SevenNet-0 (machine-learned potential) predicts that scheelite-type ZrSiO₄ has a unit cell volume (24 atoms) of 243.4 Å³.
r²SCAN gives NaScF₄ (space group C2/c, no. 15) a conventional cell volume of 308.6 Å³ and a number of atoms in the cell of 24.
r²SCAN predicts that Ti6Cu8Be15 (space group Fm-3m) has a unit cell volume of 1225 Å³ and a number of formula units Z of 4.
RPBE+D3 predicts that GaP has a volume of the conventional unit cell (Z = 4) of 168.4 Å³ and a volume per atom of 21.05 Å³.
r2SCAN+U predicts that TiVO₄ (space group C2/m, no. 12) has a unit cell volume of 281.8 Å³, a number of formula units Z of 4 and a volume per atom of 11.74 Å³.
PET-OMAD-S+D3(BJ) (machine-learned potential) gives In₂Ga₃P₅ (space group R3m, no. 160) a cell volume (hexagonal axes) of 647.3 Å³ and a number of formula units Z of 3.
r²SCAN gives LuIr₄B₄ (space group P2/c, no. 13) a unit cell volume of 226.8 Å³ and a number of formula units Z of 2.
r²SCAN gives ScGa3Al2 (space group P-3m1) a cell volume V (Z = 4) of 402.5 Å³ and a volume per atom of 16.77 Å³.
DFT-LDA gives BaSrHf₂O₆ (space group P4/mmm, no. 123) (remark: doubtful) a cell volume (10 atoms) of 137.7 Å³ and a volume per atom of 13.77 Å³.
r²SCAN predicts that K₂BaGe₄ (space group P3m1, no. 156) has a unit-cell volume (7 atoms) of 321.3 Å³.
r2SCAN+rVV10 predicts that W₂ReTe₃ (space group Pm, no. 6) has a volume of the conventional unit cell of 326.6 Å³ and a number of atoms in the cell of 12.
PET-MAD-S 1.6 (machine-learned potential) gives CaLuS₂ (space group P4/mmm, no. 123) a cell volume V of 83.82 Å³, a number of formula units Z of 1 and a volume per atom of 20.95 Å³.
rev-vdW-DF2 predicts that TlIrI₆ (space group R3̄, no. 148) has a volume of the unit cell (hexagonal axes, Z = 3) of 865.2 Å³.
GGA-PBEsol gives NaRuFeP₂ (space group C2, no. 5) (remark: doubtful: it relaxed to a cell whose proportions differ from the given one's by over 8%) a volume of the unit cell of 428.7 Å³ and a number of formula units Z of 6.
HSE06+D3(BJ) gives Hf₃TaS₂Te₃Se₃ (space group Pm, no. 6) a volume of the unit cell (Z = 1) of 286.7 Å³.
r2SCAN+rVV10 gives PbGe₃Se₄ (space group Pm, no. 6) a unit cell volume of 198.2 Å³ and a number of atoms in the cell of 8.
HSE gives Co₅Al₄Pb (space group P4/mmm, no. 123) a unit cell volume (10 atoms) of 122.1 Å³.
r2SCAN+rVV10 predicts that GeBN2Cl (space group Cmcm) has a volume of the conventional unit cell of 714.0 Å³ and a number of formula units Z of 8.
PBEsol+D3 predicts that Ga₄TeSe₂S (space group P3m1, no. 156) has a unit cell volume of 197.2 Å³, a number of formula units Z of 1 and a volume per atom of 24.66 Å³.
r²SCAN gives Ag2Mo3Te3O16 (space group C2) a conventional cell volume (Z = 2) of 685.0 Å³ and a volume per atom of 14.27 Å³.
GGA-PBEsol predicts that Li₃Mg₅ (space group P3m1, no. 156) has a unit-cell volume (8 atoms) of 171.1 Å³.
DFT-LDA gives cubic spinel Ge₃N₄ a cell volume of 558.6 Å³ and a number of atoms in the cell of 56.
r²SCAN gives Ti₄Rh₄AsP₃ (space group P4̄3m, no. 215) a cell volume of 191.3 Å³, a number of formula units Z of 1 and a volume per atom of 15.94 Å³.
GGA-PBEsol predicts that PtCu₂Al (space group R3̄m, no. 166) has a unit cell volume (hexagonal axes) of 159.1 Å³ and a number of formula units Z of 3.
r²SCAN gives Ba2YMgSb3 (space group P63/mmc) a conventional cell volume of 505.8 Å³ and a number of atoms in the cell of 14.
r²SCAN predicts that defect chalcopyrite MgGa₂Se₄ has a unit cell volume (Z = 2) of 358.5 Å³ and a volume per atom of 25.61 Å³.
r2SCANh gives CuMg24Cd6GaS32 (space group P-43m) a conventional cell volume (Z = 1) of 1461 Å³.
SevenNet-l3i5 (machine-learned potential) predicts that CuCdAlSe₃ (space group Cm, no. 8) has a cell volume (12 atoms) of 295.0 Å³.
PET-MAD-S 1.6 (machine-learned potential) predicts that Ga₂Al₄P₅As (space group Cm, no. 8) has a cell volume (Z = 2) of 499.7 Å³.
r²SCAN predicts that NaCaSb (space group F4̄3m, no. 216) has a unit cell volume of 399.7 Å³ and a number of atoms in the cell of 12.
r2SCAN+rVV10 predicts that ScAl₄Bi₄ (space group Pm, no. 6) has a volume of the conventional unit cell of 1835 Å³, a number of atoms in the cell of 72 and a volume per atom of 25.48 Å³.
GGA-PBEsol gives YAg₂B₂C (space group I4/mmm, no. 139) a cell volume of 160.2 Å³ and a number of formula units Z of 2.